PbBaO2 (Fdd2)
functional: rev-vdW-DF2
net moment: 0.00 μB/formula unit

RhAs2 (P-1)
functional: r2SCAN+D4
net moment: 0.00 μB/formula unit

AuPt4Ni5 (P4/mmm)
functional: r²SCAN
net moment: 5.82 μB/formula unit

TlCl (Cmcm)
functional: rev-vdW-DF2
net moment: 0.00 μB/formula unit